DFT results

compound & symmetry & functional & plasma frequency ω$_{p}$ [eV] & rms Fermi velocity ⟨v_F²⟩^(1/2) [×10⁵ m/s] & resistivity–mean free path product (ρλ) [×10⁻¹⁶ Ω m²] & smallest intraband plasma frequency [eV] & ħω_p (max) [eV] & electrical resistivity times electron mean free path (ρ·λ) for transport along the best axis [×10⁻¹⁶ Ω m²] \\
\hline
Mg$_{2}$Ir$_{12}$Si$_{7}$ & P$\bar{6}$ & r²SCAN & 1.42 & 2.28 & 60.0 & 0.83 & 2.16 & 26.7 \\